Crystal	Symmetry	Method	Long-wavelength refractive index	ion-clamped dielectric constant	Real refractive index (589 nm)	Long-wavelength refractive-index anisotropy	Double refraction for 589 nm light	E_onset (direct absorption, α = 1/μm) [eV]
KScTeSe	R3m	r2SCAN+rVV10 shifted to the HSE06 gap	2.55	6.51	2.95	0.248	0.552	2.37